{"formula": "cubic Rb2CaMnCl6 (rubidium calcium manganese chloride)", "sg": "Fm-3m", "xc": "r²SCAN+U+rVV10", "distance to the next valence band of its spin [eV]": 0.00}
{"formula": "monoclinic GdNaGe2O6", "sg": "C2/c", "xc": "DFT-r2SCAN", "distance to the next valence band of its spin [eV]": 0.08}
{"formula": "orthorhombic AgFeF4 (silver iron fluoride)", "sg": "Pmna", "xc": "r²SCAN+U", "distance to the next valence band of its spin [eV]": 0.05}
{"formula": "BaGdFe2O5", "sg": "Pmma", "xc": "r²SCAN+U", "distance to the next valence band of its spin [eV]": 0.00}
{"formula": "rhombohedral Ho6NpO12 (holmium neptunium oxide)", "sg": "R-3", "xc": "DFT-r2SCAN", "distance to the next valence band of its spin [eV]": 0.36, "distance to the valence top of the other spin [eV]": 0.38}
{"formula": "GdAuTe2", "sg": "P-421m", "xc": "r²SCAN+rVV10", "distance to the next valence band of its spin [eV]": 0.00}
{"formula": "monoclinic Rb2LaNpSe4 (rubidium lanthanum neptunium selenide)", "sg": "P2/m", "xc": "r²SCAN+rVV10", "distance to the next valence band of its spin [eV]": 0.28}
{"formula": "triclinic Cs2CuI8 (cesium copper iodide)", "sg": "P-1", "xc": "r²SCAN+rVV10", "distance to the next valence band of its spin [eV]": 0.17}
{"formula": "monoclinic Ag2Ni3Cl8 (silver nickel chloride)", "sg": "C2/m", "xc": "r²SCAN+U", "distance to the next valence band of its spin [eV]": 0.02}
{"formula": "rhombohedral CaRuO3 (calcium ruthenium oxide)", "sg": "R-3", "xc": "DFT-r2SCAN", "distance to the next valence band of its spin [eV]": 0.69}